Simulation summary

C1 O1 Sc6 Sn2 (Fm-3m) by r²SCAN → reflectance (450 nm) 37 %, reflectance (550 nm) 34 %, reflectance (633 nm) 34 %, reflectance (650 nm) 39 %
Hf1 Rh1 Ru1 Sc1 (P4mm) by r²SCAN → reflectance (450 nm) 38 %, reflectance (550 nm) 44 %, reflectance (633 nm) 52 %, reflectance (650 nm) 54 %
Ac1 H1 Pd1 Sb1 (P3m1) by r²SCAN → reflectance (450 nm) 35 %, reflectance (550 nm) 24 %, reflectance (633 nm) 17 %, reflectance (650 nm) 22 %
Sc4CBi2N (P-3m1) by r²SCAN → reflectance (450 nm) 48 %, reflectance (550 nm) 50 %, reflectance (633 nm) 57 %, reflectance (650 nm) 57 %
Al3 Sc2 Zn1 (Fmmm) by r²SCAN → reflectance (450 nm) 43 %, reflectance (550 nm) 49 %, reflectance (633 nm) 53 %, reflectance (650 nm) 53 %
Ag1 Al3 Sc4 (Pmmm) by r²SCAN → reflectance (450 nm) 52 %, reflectance (550 nm) 55 %, reflectance (633 nm) 57 %, reflectance (650 nm) 57 %
Ge1 In1 Ni2 (P2_1/m) by r²SCAN → reflectance (450 nm) 51 %, reflectance (550 nm) 51 %, reflectance (633 nm) 59 %, reflectance (650 nm) 59 %
Ca2RhZn (P21/m) by r²SCAN → reflectance (450 nm) 51 %, reflectance (550 nm) 52 %, reflectance (633 nm) 55 %, reflectance (650 nm) 56 %